Simulation summary

rVV10 run on trigonal CrGa₂Se₄ (space group P3̄m1, No. 164) finished: lowest q = 0 optical phonon frequency ν_opt (minus sign if imaginary) = 26.38 cm^-1
HSE12 run on tetragonal Sr₂Ir₂AlSi (space group P4mm, No. 99), biaxially strained by -3% in the (001) plane finished: lowest q = 0 optical phonon frequency ν_opt (minus sign if imaginary) = 96.03 cm^-1
HSE06 run on tetragonal MnGaGe (space group P4/nmm, No. 129), ε_[100] = -2.4%, uniaxial (remark: doubtful) finished: lowest q = 0 optical phonon frequency ν_opt (minus sign if imaginary) = 79.92 cm^-1
BLYP run on MnAg3 (space group Pm-3m) (remark: not the ground state) finished: lowest q = 0 optical phonon frequency ν_opt (minus sign if imaginary) = 83.03 cm^-1